DFT results

Formula	Method	Conduction band lineup (β-Al1.25Ga0.75O3 measured from β-AlIn0.5Ga0.5O3) [eV]	Theoretical energy gap of β-AlIn0.5Ga0.5O3 [eV]	Theoretical energy gap of β-Al1.25Ga0.75O3 [eV]
β-AlIn0.5Ga0.5O3/β-Al1.25Ga0.75O3 on β-Al0.5Ga1.5O3(001)	a dielectric-dependent hybrid + spin-orbit coupling	1.01	5.14	6.49